Simulation summary

According to r2SCAN+U, Magnéli phase V8O15 has a computed band gap of 0.0 eV.
According to DFT (PBEsol), BaSrNiSbO6 (F-43m, No. 216) (+1% (001) biaxial strain) has a computed band gap of 0.0 eV.
According to HSE06 hybrid DFT, KNbO3 (potassium niobate) (Amm2, No. 38) has a computed band gap of 3.4 eV.
At the DFT (PBEsol) level, AlInTeS5 (P1, No. 1) shows a computed band gap of 1.5 eV.
According to r2SCAN+U, Li4Cu3CrO8 (R-3m) has a computed band gap of 0.6 eV.
According to HSE06 hybrid DFT, KGaSi (P-6m2, No. 187) has a computed band gap of 0.5 eV.
At the DFT (PBEsol) level, ZrSi2O6 (C2/c, No. 15) shows a computed band gap of 5.0 eV.
According to MS1, CdBi2S4 (R-3m) has a computed band gap of 1.2 eV.
At the HSE06 hybrid DFT level, Ag14Sn2Te9 (P-1, No. 2) shows a computed band gap of 0.8 eV.
At the r2SCAN meta-GGA level, Co2Pt9 (I4/mmm, No. 139) shows a computed band gap of 0.0 eV.
At the HSE06 hybrid DFT level, C10H10N2O3 (P21, No. 4) shows a computed band gap of 4.6 eV.
At the HSE06 hybrid DFT level, FeP2O7 (P21/m, No. 11) shows a computed band gap of 0.0 eV.
At the r2SCAN meta-GGA level, Ga4NAs2Sb (R3m) shows a computed band gap of 0.0 eV.
According to MS0, TlGeBiI6 (P312, No. 149) (at the lattice parameters of CsGeBiI6) has a computed band gap of 2.3 eV.
At the HSE06 hybrid DFT level, Ruddlesden-Popper Sr3Fe2O7 shows a computed band gap of 0.0 eV.
According to HSE06 hybrid DFT, K2PbNb2O7 (I4/mmm, No. 139) has a computed band gap of 2.7 eV.
At the r2SCAN+rVV10 level, Pt(NH3)2Cl2 (P-1) shows a computed band gap of 2.0 eV.
According to SG4, TiNbCo2NiAl (C2/m, No. 12) has a computed band gap of 0.0 eV.
According to HSE06 hybrid DFT, In3AlNSb3 (P3m1, No. 156) has a computed band gap of 0.0 eV.
At the DFT (PBEsol) level, Ba2MgCdZn2Se6 (C2/m, No. 12) (+0.8% (010) biaxial strain) shows a computed band gap of 1.9 eV.
According to r2SCAN meta-GGA, Ti5Rh6Ga (Immm) has a computed band gap of 0.0 eV.
At the HSE06 hybrid DFT level, FrClF3 (I4/mmm, No. 139) shows a computed band gap of 4.7 eV.
At the HSE06 hybrid DFT level, NaCaHgBi (F-43m, No. 216) (remark: without spin-orbit coupling) shows a computed band gap of 0.3 eV.
At the r2SCAN meta-GGA level, antiperovskite Sc3InN (pressure: 4.5 GPa) shows a computed band gap of 0.0 eV.